TaBa₂NO₃ (space group #63) was studied in PBEsol, where its unit-cell volume (28 atoms) equals 446.8 Å³ and its volume per atom equals 15.96 Å³. the beryllium cadmium zinc telluride Be₄CdZn₃Te₈ (space group #156) was studied in PBEsol, where its unit-cell volume equals 409.6 Å³ and its number of formula units Z equals 1.